Simulation summary

When tetragonal CdBeO₂ (I4̄2d) (T = 600 K) is calculated with r2SCAN meta-GGA, the lattice thermal conductivity κL in the a direction is 4.4 W/(m K), the κph ∥ b is 4.4 W/(m K) and the κL along c is 4.1 W/(m K). When monoclinic SiPN₃ (P2₁) is calculated with r2SCAN meta-GGA, the shear modulus G is 117 GPa, the elastic modulus is 277 GPa, the Poisson's ratio is 0.19, the density is 3.00 g/cc, the bulk modulus B is 144 GPa and the AU is 0.57. When monoclinic Mg₅Ag₅Ga₂ (C2/m) is calculated with r2SCAN meta-GGA, the imaginary part of the interband dielectric function at 0.5 eV is 94, the imaginary part of the interband dielectric function at 0.75 eV is 72, the imaginary part of the interband dielectric function at 1 eV is 49, the imaginary part of the interband dielectric function at 1.25 eV is 38, the imaginary part of the interband dielectric function at 1.5 eV is 31 and the imaginary part of the interband dielectric function at 2 eV is 21. We ran PBEsol+DMFT at 600 K with a fixed double counting, paramagnetic on Ta2CoB2 (P4/mbm) and found that its DMFT gap in the paramagnetic phase is 0.0 eV, its DMFT mass enhancement is 2.37, its γ per formula unit (DMFT) is 43.0 mJ/(mol K²), its largest unscreened (instantaneous) local moment along one axis within DMFT is 1.62 Bohr magnetons and its maximum single-axis long-lived local moment of the paramagnetic phase from DMFT is 0.92 Bohr magnetons. We ran r²SCAN+rVV10 on orthorhombic Na₂ZnSn₂S₆ (Fdd2) (T = 300 K) and found that its size of cubic forces relative to harmonic forces in per cent for classical thermal motion is 20, its percentage share of four-phonon interactions in the scattering of heat-conducting phonons is 29 and its tunnelling contribution as a percentage of thermal conductivity is 45. When monoclinic Ca₂Cu₃Al₂ (C2/m) is calculated with r2SCAN meta-GGA, the ratio of absorption cross-section to particle volume for a small sphere suspended in water at wavelengths of 400 to 700 nm is 28 μm²/μm³ and the ratio of absorption cross-section to particle volume for a small sphere suspended in water at wavelengths of 700 to 1350 nm is 5.3 μm²/μm³. We ran HSE06 hybrid DFT on CsRbSe (P42/mmc) and found that its mean atomic volume is 47.3 A^3/atom. We ran r2SCAN meta-GGA on Ba5AgGa2 (I4/mcm) and found that its CIE L* is 78, its color coordinate a* is 5, its b* coordinate in CIELAB colour space is 14 and its CIELAB chroma C* is 15. We ran r²SCAN+rVV10 with HSE06 band edges on tin selenide (100) (Pnma) covered by rhombohedral Ti₅Al₂C₃ (0001) (remark: this method failed a lab check: a barrier's change between two metals on one substrate) and found that its n-type SBH is 0.384 eV and its p-type SBH is 0.599 eV. When WC-type TaC is calculated with DFT-LDA, the softest optical mode frequency at q = 0 (negative if unstable) is 516.9 cm^-1. We ran DFT (PBEsol) on rhombohedral Mg₂Pb₅S₄Se₃ (R3m) and found that its formation enthalpy is -0.75 eV/atom. We ran GW (G₀W₀@HSE06) on CuPt-ordered In₀.₅Ga₀.₅Sb and found that its calculated minimum direct band gap is 0.22 eV, its Z(VBM) is 0.75 and its Z(CBM) is 0.75. Experimentally, In0.5Ga0.5Sb (alloy, F-43m) has a band gap of 0.43 eV. We ran r²SCAN+U on monoclinic SrCr₂(SeO₃)₄ (P2/m) and found that its mh* (∥ b) is 6.1 m_0, its m*h (7° off [101]) is 25 m_0 and its m*h (7° off [101̄]) is 48 m_0. We ran r2SCAN meta-GGA on V2FeNi (P4/mmm) and found that its electronic density of states at the Fermi level N(EF) is 1.01 per eV per atom. When orthorhombic MnAsO₄ (Pnc2) is calculated with HSE06 hybrid DFT, the maximum absolute site-projected moment within Mn spheres is 3.35 Bohr magnetons. We ran r²SCAN+U on triclinic V₁₂O₂₉ (P1̄) and found that its conduction-band effective mass is 2.60 m_0. We ran r2SCAN meta-GGA on orthorhombic LaAgIn₂ (Cmcm) and found that its La 5d PDOS per atom integrated over occupied states is 2.2, its La 5d-band center vs. EF (occupied states) is -2.14 eV, its La 4f PDOS per atom integrated over occupied states is 0.1, its La 4f-band center vs. EF (occupied states) is -1.53 eV, its Ag 4d PDOS per atom integrated over occupied states is 9.7 and its Ag 4d-band center vs. EF (occupied states) is -5.19 eV. When tetragonal Cs₂AuF₆ (I4/mmm) is calculated with HSE06 hybrid DFT, the calculated minimum direct band gap is 2.16 eV and the calculated band gap with SOC is 2.13 eV. When orthorhombic Lu₂Mn₃NiSn₄ (C222) (constrained to the Lu₂Mn₃NiGe₄ lattice) is calculated with r2SCAN meta-GGA (remark: doubtful: a control may not isolate what it is meant to, or may not be quite as described), the softest optical mode frequency at q = 0 (negative if unstable) is -33.13 cm^-1. We ran HSE06 hybrid DFT on tetragonal Ag₂BaSrSb₂ (P4̄m2) and found that its formation enthalpy is -0.63 eV/atom. We ran r2SCAN meta-GGA on monoclinic Ba₂Pd₆ZnSn (C2/m) and found that its Ba 5p PDOS per atom integrated over occupied states is 6.0, its Ba 5p-band center vs. EF (occupied states) is -13.46 eV, its Pd 4d PDOS per atom integrated over occupied states is 9.5, its Pd 4d-band center vs. EF (occupied states) is -2.59 eV, its Zn 3d PDOS per atom integrated over occupied states is 10 and its Zn 3d-band center vs. EF (occupied states) is -7.07 eV. We ran r2SCAN meta-GGA on triclinic Cu₂RuWO₆ (P1) and found that its formation enthalpy is -1.38 eV/atom. We ran r2SCAN meta-GGA on orthorhombic ZrPdGa₂ (Pnma) and found that its mean atomic volume is 16.7 A^3/atom. When orthorhombic ScPdAl (Pnma) is calculated with r2SCAN meta-GGA, the B0 is 116 GPa.